Calculated properties

Within DFT (r2SCAN), Ca2PF (Pmmn) (at 300 K) is found to have a phonon frequency at 50% of cumulative κ<sub>lat</sub> (grain size 100 nm) of 119 cm⁻¹ and a phonon frequency at 90% of cumulative κ<sub>lat</sub> (grain size 100 nm) of 236 cm⁻¹.
Y<sub>2</sub>Cu(SO<sub>4</sub>)<sub>2</sub>(TeO<sub>3</sub>)<sub>2</sub> (P-1, no. 2) (at 600 K) was studied in DFT (r2SCAN), where its phonon frequency at 50% of cumulative κ<sub>lat</sub> (grain size 100 nm) equals 55 cm⁻¹ and its phonon frequency at 90% of cumulative κ<sub>lat</sub> (grain size 100 nm) equals 415 cm⁻¹.
Within DFT (r2SCAN), YScO<sub>3</sub> (R-3, no. 148) (at 300 K) is found to have a phonon frequency at 50% of cumulative κ<sub>lat</sub> (grain size 100 nm) of 94 cm⁻¹ and a phonon frequency at 90% of cumulative κ<sub>lat</sub> (grain size 100 nm) of 271 cm⁻¹.
Hg2CdTe3 (Cc) (at 300 K) was studied in r²SCAN+rVV10, where its phonon frequency at 50% of cumulative κ<sub>lat</sub> (grain size 100 nm) equals 25 cm⁻¹ and its phonon frequency at 90% of cumulative κ<sub>lat</sub> (grain size 100 nm) equals 74 cm⁻¹.
Na<sub>2</sub>SrMg(PO<sub>4</sub>)<sub>2</sub> (C2/c, no. 15) (at 300 K) was studied in DFT (r2SCAN), where its phonon frequency at 50% of cumulative κ<sub>lat</sub> (grain size 100 nm) equals 86 cm⁻¹ and its phonon frequency at 90% of cumulative κ<sub>lat</sub> (grain size 100 nm) equals 319 cm⁻¹.
beta-NaAlO<sub>2</sub> (at 300 K) was studied in DFT (r2SCAN), where its phonon frequency at 50% of cumulative κ<sub>lat</sub> (grain size 100 nm) equals 97 cm⁻¹ and its phonon frequency at 90% of cumulative κ<sub>lat</sub> (grain size 100 nm) equals 282 cm⁻¹.
GaMoF<sub>6</sub> (R-3, no. 148) (at 300 K) was studied in r²SCAN+U, where its phonon frequency at 50% of cumulative κ<sub>lat</sub> (grain size 100 nm) equals 78 cm⁻¹ and its phonon frequency at 90% of cumulative κ<sub>lat</sub> (grain size 100 nm) equals 190 cm⁻¹.
Within r²SCAN+rVV10, ScInS3 (Cmc21) (at 600 K) is found to have a phonon frequency at 50% of cumulative κ<sub>lat</sub> (grain size 100 nm) of 59 cm⁻¹ and a phonon frequency at 90% of cumulative κ<sub>lat</sub> (grain size 100 nm) of 130 cm⁻¹.
AgGaSiSe4 (I-4) (at 300 K) was studied in r²SCAN+rVV10, where its phonon frequency at 50% of cumulative κ<sub>lat</sub> (grain size 100 nm) equals 34 cm⁻¹ and its phonon frequency at 90% of cumulative κ<sub>lat</sub> (grain size 100 nm) equals 82 cm⁻¹.
Within r²SCAN+U, paramontroseite VO<sub>2</sub> (at 600 K) is found to have a phonon frequency at 50% of cumulative κ<sub>lat</sub> (grain size 100 nm) of 112 cm⁻¹ and a phonon frequency at 90% of cumulative κ<sub>lat</sub> (grain size 100 nm) of 301 cm⁻¹.
Within DFT (r2SCAN), MgCr2Se4 (Fd-3m) (at 600 K) is found to have a phonon frequency at 50% of cumulative κ<sub>lat</sub> (grain size 100 nm) of 58 cm⁻¹ and a phonon frequency at 90% of cumulative κ<sub>lat</sub> (grain size 100 nm) of 122 cm⁻¹.
Within r²SCAN+rVV10, Ca<sub>2</sub>MgSbAs (Cmc2<sub>1</sub>, no. 36) (at 300 K) is found to have a phonon frequency at 50% of cumulative κ<sub>lat</sub> (grain size 100 nm) of 60 cm⁻¹ and a phonon frequency at 90% of cumulative κ<sub>lat</sub> (grain size 100 nm) of 132 cm⁻¹.
Within DFT (r2SCAN), Mg<sub>3</sub>Ta<sub>6</sub>O<sub>11</sub> (P-3m1, no. 164) (at 300 K) is found to have a phonon frequency at 50% of cumulative κ<sub>lat</sub> (grain size 100 nm) of 80 cm⁻¹ and a phonon frequency at 90% of cumulative κ<sub>lat</sub> (grain size 100 nm) of 229 cm⁻¹.
La4FeOS6 (Cm) (at 600 K) was studied in DFT (r2SCAN), where its phonon frequency at 50% of cumulative κ<sub>lat</sub> (grain size 100 nm) equals 35 cm⁻¹ and its phonon frequency at 90% of cumulative κ<sub>lat</sub> (grain size 100 nm) equals 160 cm⁻¹.
KNaMg2Si4O10F2 (C2/m) (at 300 K) was studied in DFT (r2SCAN), where its phonon frequency at 50% of cumulative κ<sub>lat</sub> (grain size 100 nm) equals 160 cm⁻¹ and its phonon frequency at 90% of cumulative κ<sub>lat</sub> (grain size 100 nm) equals 335 cm⁻¹.
Within r²SCAN+U+rVV10, alpha-VO(SO<sub>4</sub>) (at 600 K) is found to have a phonon frequency at 50% of cumulative κ<sub>lat</sub> (grain size 100 nm) of 114 cm⁻¹ and a phonon frequency at 90% of cumulative κ<sub>lat</sub> (grain size 100 nm) of 392 cm⁻¹.